Calculated properties

1. Ba2GaHP4O14 [P-1]: DFT-r2SCAN energy above hull 0.0 meV/atom, cohesive energy 5.44 eV/atom, density 4.14 g/cm³
2. Na2FeReO6 [R-3]: r²SCAN+U energy above hull 60 meV/atom, density 5.77 g/cm³, formation energy with spin-orbit coupling -1.901 eV/atom
3. C28H36N2O4S2 [P-1]: r²SCAN+rVV10 energy above hull 130 meV/atom, cohesive energy 4.74 eV/atom, density 1.43 g/cm³
4. LiGdS2 [R-3m]: DFT-r2SCAN energy above hull 0.0 meV/atom, cohesive energy 4.95 eV/atom, density 4.53 g/cm³